Simulation summary

compound; space group; functional; remark; result
rhombohedral InBi2Se4; R-3m; r2SCAN+rVV10; -; "unit cell volume (hexagonal axes, 21 atoms) 581.1 Å³; volume per atom 27.67 Å³"
hexagonal BaB3C12N3H; P-6; r2SCAN; -; unit cell volume (Z = 1) 199.0 Å³
rhombohedral ZnAlAsSe; R3m; HSE06+D3; -; "unit cell volume (hexagonal axes, Z = 3) 265.3 Å³; volume per atom 22.11 Å³"
orthorhombic Nb6Mo5Ru; Immm; r2SCAN; -; "unit cell volume 396.7 Å³; number of atoms in the cell 24; volume per atom 16.53 Å³"
orthorhombic Ca3Au3In; Pnma; r2SCAN+rVV10; -; "unit cell volume (28 atoms) 670.9 Å³; volume per atom 23.96 Å³"
C15 TiCo2; Fd-3m; r2SCAN; -; "unit cell volume 284.6 Å³; number of atoms in the cell 24"
trigonal Sc3In2N5; P-3m1; r2SCAN; -; "unit cell volume 356.1 Å³; number of formula units Z 3"
rhombohedral KO3Br; R3m; MACE-MPA-0+D3(BJ) (machine-learned potential); -; unit cell volume (hexagonal axes, Z = 3) 268.7 Å³
orthorhombic BaMgAg; Pnma; PBE; -; "unit cell volume 375.0 Å³; number of atoms in the cell 12"
ZnSiCl6; R-3; PBEsol; -; unit cell volume (hexagonal axes, Z = 3) 480.9 Å³
Ta4Mo; R-3m; r2SCAN+rVV10; -; "unit cell volume (hexagonal axes, Z = 3) 260.0 Å³; volume per atom 17.33 Å³"
orthorhombic PdSn; -; PBEsol; -; unit cell volume (8 atoms) 151.7 Å³
cubic LuPdCuSn; F-43m; PBEsol; -; "unit cell volume (16 atoms) 280.5 Å³; volume per atom 17.53 Å³"
rhombohedral Na3VTe4; R3m; HSE06; -; "unit cell volume (hexagonal axes, 24 atoms) 742.4 Å³; volume per atom 30.93 Å³"
hexagonal Ti3IrAgIn3; P-6; HSE06; -; "unit cell volume 147.6 Å³; number of formula units Z 1"
orthorhombic CaCuPt4; Cmmm; PET-OMAD-S (machine-learned potential); -; "unit cell volume 204.7 Å³; number of atoms in the cell 12"
orthorhombic Mn3Fe2RuAs3; Amm2; PBE; -; "unit cell volume 246.7 Å³; number of formula units Z 2"
A15 Mo3Ga; -; r2SCAN-L; -; "unit cell volume (Z = 2) 121.8 Å³; volume per atom 15.22 Å³"
monoclinic Hf2Cr4Zn3C3; C2/c; r2SCAN; -; "unit cell volume (48 atoms) 597.6 Å³; volume per atom 12.45 Å³"
monoclinic Ba3O2(O2); C2/m; r2SCAN; -; "unit cell volume (56 atoms) 1089 Å³; volume per atom 19.44 Å³"
hexagonal WReS2Se2; P-6m2; rev-vdW-DF2; -; "unit cell volume 116.9 Å³; number of atoms in the cell 6"
Y9Al3S2O; P-3m1; PBEsol; -; unit cell volume (15 atoms) 361.0 Å³
Ni2In-type MnNiSi; -; HISS; doubtful; "unit cell volume 74.89 Å³; number of formula units Z 2; volume per atom 12.48 Å³"
cubic TaFe3; Pm-3m; r2SCAN; doubtful; unit cell volume (Z = 1) 51.30 Å³
C12H12N2Te2; P-1; HSE06+D3; -; "unit cell volume (Z = 1) 328.8 Å³; volume per atom 11.74 Å³"
In2AlP3; P3m1; r2SCAN; -; unit cell volume (Z = 1) 143.2 Å³
tetragonal BaCuSeF; P4/nmm; vdW-DF2; -; unit cell volume (Z = 2) 181.0 Å³
hexagonal LiGeSb; P63mc; HISS; -; unit cell volume (6 atoms) 145.3 Å³
rhombohedral InNbO3; R-3; HSE06; -; "unit cell volume (hexagonal axes) 571.2 Å³; number of formula units Z 6"
hexagonal HfIr3B4; P63/m; r2SCAN; -; "unit cell volume 174.6 Å³; number of atoms in the cell 16; volume per atom 10.91 Å³"
Rb2CaPbBr6; Fm-3m; PBEsol; -; "unit cell volume 1523 Å³; number of formula units Z 4; volume per atom 38.07 Å³"
orthorhombic KLaSi4; Pmmm; MACE-MPA-0 (machine-learned potential); -; "unit cell volume 135.3 Å³; number of atoms in the cell 6"